First-principles data

Calculations on rhombohedral ZrAl8C7 (space group R-3m) with DFT-r2SCAN yield a conventional cell volume (hexagonal axes, 48 atoms) of 559.7 Å³ and a volume per atom of 11.66 Å³.

Calculations on trigonal Pd2Au3CuSn6 (space group P-3m1) with PET-OMat-S (machine-learned potential) yield a volume of the conventional unit cell of 263.3 Å³, a number of atoms in the cell of 12 and a volume per atom of 21.94 Å³.

With DFT-PBEsol, we obtain for monoclinic Al2PAs (space group Cc) a volume of the conventional unit cell of 694.3 Å³ and a number of atoms in the cell of 32.

Calculations on tetragonal TaWS (space group P4/nmm) with r²SCAN+rVV10 yield a unit cell volume of 98.82 Å³, a number of formula units Z of 2 and a volume per atom of 16.47 Å³.

With PET-MAD-S 1.6 (machine-learned potential), we obtain for Pd2GaSb (space group Pmn21) a unit cell volume (8 atoms) of 143.4 Å³.

Calculations on trigonal ZrTiGeS6 (space group P3m1) with rVV10 yield a unit cell volume (9 atoms) of 188.5 Å³.

Calculations on tetragonal Ba2AlTaO6 (barium aluminum tantalate) (space group P4/mmm) with MACE-MPA-0+D3(BJ) (machine-learned potential) yield a volume of the conventional unit cell (10 atoms) of 131.2 Å³ and a volume per atom of 13.12 Å³.

Calculations on Ag2Sn (space group I4/mmm) with DFT-r2SCAN yield a unit cell volume (Z = 2) of 119.5 Å³ and a volume per atom of 19.92 Å³.

Calculations on Y2TaNbO8 (space group C2) with MACE-MPA-0 (machine-learned potential) yield a cell volume V of 306.1 Å³ and a number of formula units Z of 2.

Calculations on tetragonal RuCuGa2 (space group P4/mmm) with DFT-r2SCAN yield a unit-cell volume (4 atoms) of 53.36 Å³.

Calculations on K2SbNbO6 (space group P4/mmm) with DFT-PBEsol yield a conventional cell volume (Z = 1) of 126.1 Å³.

Calculations on rhombohedral Mg2HfSiO6 (space group R3) with SevenNet-0+D3(BJ) (machine-learned potential) yield a unit cell volume (hexagonal axes) of 301.6 Å³ and a number of formula units Z of 3.

Calculations on monoclinic LiSc2O3 (space group C2/m) with DFT-r2SCAN yield a conventional cell volume of 247.0 Å³, a number of atoms in the cell of 24 and a volume per atom of 10.29 Å³.

With DFT-r2SCAN, we obtain for rhombohedral MnCo3Si4 (space group R3) a unit-cell volume (hexagonal axes, 24 atoms) of 259.2 Å³.

With DFT-r2SCAN, we obtain for tetragonal Li2Ga2SiGe (space group P-4m2) a unit cell volume of 103.4 Å³, a number of atoms in the cell of 6 and a volume per atom of 17.23 Å³.

Calculations on chalcopyrite ZnSnAs2 (space group I-42d) with PET-OMAD-S (machine-learned potential) yield a unit-cell volume of 401.1 Å³ and a number of formula units Z of 4.